| crystal | symmetry | system | functional | remark | result |
|---|---|---|---|---|---|
| In2PdNi | P4/mmm | - | GGA-PBEsol | - | density of states within about 0.2 eV of the Fermi energy 0.416 states/eV per atom; Fermi velocity averaged over the Fermi surface 8.020 10⁵ m/s; Hill-averaged shear modulus G$_H$ 37.32 GPa; E$_{Hill}$ 102.7 GPa; C11 208.1 GPa; C12 76.25 GPa |
| n = 3 Ruddlesden-Popper Ca$_4$Ti$_3$O$_{10}$ | - | p-type conduction | HSE06 | The holes are so heavy that they may hop rather than move in bands, which the calculation assumes | thermoelectric power at 300 K and a carrier density of 1e+18 cm⁻³ 786 uV/K; thermoelectric power at 300 K and a carrier density of 1e+19 cm⁻³ 588 uV/K; thermoelectric power at 300 K and a carrier density of 1e+20 cm⁻³ 389 uV/K; thermoelectric power at 300 K and a carrier density of 1e+21 cm⁻³ 191 uV/K |
| Na2TlInBr4 | P2/m | - | revM06 | - | calculated lowest direct bandgap 4.860 eV |
| Ba$_2$GaGeN | P2$_1$/m | N-site vacancy | HSE06 | further charges may be stable | (0/+1) defect level above the top of the valence band 0.38 eV; (0/+1) defect level below the bottom of the conduction band 0.00 eV |